DFT results

crystal	space group	functional	remark	result
LuB3O6	Ibam	r2SCAN meta-GGA	-	mass per unit volume 5.29 g cm⁻³; decomposition energy ΔE_d (compound minus competing phases) 23 meV atom⁻¹; atomisation energy per atom 6.89 eV per atom
melt-quenched amorphous 51.5Ta2O5·48.5HfO2	-	r2SCAN+rVV10	a learned potential made the glass	dens. 7.80 g cm⁻³
melt-quenched amorphous Ge7Te8S85	-	r2SCAN+rVV10	a learned potential made the glass	mass density ρ_m 2.526 g cm⁻³; modulus of elasticity 10.453 GPa; mean coordination 2.163; bond length (mean) 2.174 Å; ΔE_form 0.025 eV per atom
ZrSnPtSe4S2	Cm, No. 8	r2SCAN+rVV10	-	mass per unit volume 6.097 g cm⁻³; average nearest-neighbour interatomic distance 2.531 Å; lattice constant a 18.69 Å; unit cell dimension b 3.737 Å; unit cell dimension c 6.125 Å; lattice parameter β (conventional cell) 91.50 degrees
Nb-Al-Sn compound Nb6AlSn	Pm-3, No. 200	r2SCAN meta-GGA	-	mass per unit volume 8.09 g cm⁻³; bulk modulus under hydrostatic loading 166 GPa
Ca3Hf3Sb2P4	P-1, No. 2	r2SCAN meta-GGA	-	mass per unit volume 6.106 g cm⁻³; average nearest-neighbour interatomic distance 2.724 Å; lattice constant a 6.858 Å; unit cell dimension b 6.882 Å; unit cell dimension c 7.149 Å; mean Ca-site bond distance (CN = 6) 2.977 Å
zirconium aluminum germanide (Zr2AlGe)	Amm2, No. 38	r2SCAN meta-GGA	-	mass per unit volume 6.10 g cm⁻³; decomposition energy ΔE_d (compound minus competing phases) 12 meV atom⁻¹; atomisation energy per atom 5.48 eV per atom; density of states at the Fermi level 0.46 per eV per atom
melt-quenched amorphous 77Al2O3·23SiO2	-	r2SCAN+rVV10	a learned potential made the glass	mass density ρ_m 3.057 g cm⁻³; modulus of elasticity 143.110 GPa; average cation coordination 4.547; bond length (mean) 1.793 Å; ΔE_form -3.174 eV per atom